Calculated properties

Compound, Space group, Theory, Result
C8H18Cl2N2O2Zn, P-1, r²SCAN+rVV10, cell volume (66 atoms) 599.3 Å³; volume per atom 9.080 Å³
ZrCdAg2S4, "I-42m, No. 121", r2SCAN, cell volume V (16 atoms) 394.0 Å³; volume per atom 24.63 Å³
RbLiCdSe2, I-4m2, PET-MAD-S 1.6+D3(BJ) (machine-learned potential), unit cell volume (Z = 2) 262.0 Å³
NbTaC2, "P4/mmm, No. 123", r2SCAN, cell volume V 44.71 Å³; number of formula units Z 1; volume per atom 11.18 Å³
NiCoIrV, "Pmmm, No. 47", LDA, unit cell volume 45.70 Å³; number of atoms in the cell 4
HfGd2O5, "Cmcm, No. 63", PBE+U, cell volume 522.2 Å³; number of atoms in the cell 32
TaNaCs2TeSe3, "Cm, No. 8", r2SCAN, unit-cell volume 602.8 Å³; number of atoms in the cell 16
AgNi, "P-6m2, No. 187", PBE, cell volume V 28.75 Å³; number of formula units Z 1
Sc3NiH4, P4/mmm, r2SCAN, unit cell volume (8 atoms) 85.60 Å³
InRh2Ge3, "Fmm2, No. 42", PET-MAD-S 1.6 (machine-learned potential), volume of the conventional unit cell 399.9 Å³; number of formula units Z 4
Ac2MgGa7, P-4m2, r2SCAN, conventional cell volume 219.9 Å³; number of formula units Z 1
Ru2HfSi, "Fm-3m, No. 225", PET-OMAD-S (machine-learned potential), unit cell volume 229.2 Å³; number of atoms in the cell 16; volume per atom 14.32 Å³
ReW2Si, "P4/nmm, No. 129", r2SCAN, unit cell volume (8 atoms) 117.3 Å³
Sn3Ag2Ba, "P6/mmm, No. 191", PBEsol, cell volume (Z = 1) 156.7 Å³
AuAg2, "P-3m1, No. 164", PBEsol, conventional cell volume (3 atoms) 50.17 Å³
In4Cu2Ni, "R-3m, No. 166", AM05, "volume of the unit cell (hexagonal axes, 21 atoms) 400.8 Å³"
Bi2O3, "P64, No. 172", r2SCAN, volume of the unit cell 423.0 Å³; number of formula units Z 3
ZrS2, Pa-3, GFN1-xTB (tight binding), unit cell volume (12 atoms) 249.6 Å³
Sc3GaSeTe5, "Pm, No. 6", PBE, volume of the conventional unit cell (10 atoms) 305.1 Å³
Mo3IrTe5, "Pmc21, No. 26", r²SCAN+rVV10, cell volume 1724 Å³; number of atoms in the cell 72
Al2KSbO6, "P2/m, No. 10", r2SCAN, unit cell volume (60 atoms) 802.8 Å³
CoAs, Pnma, PET-MAD-S 1.6 (machine-learned potential), volume of the unit cell 104.9 Å³; number of formula units Z 4; volume per atom 13.11 Å³
double perovskite CoIrSr2O6, "I4/m, No. 87", PET-OMat-S (machine-learned potential), unit cell volume 252.5 Å³; number of formula units Z 2
ZnNi3Fe2O8, Cm, r2SCAN, volume of the conventional unit cell 280.8 Å³; number of atoms in the cell 28; volume per atom 10.03 Å³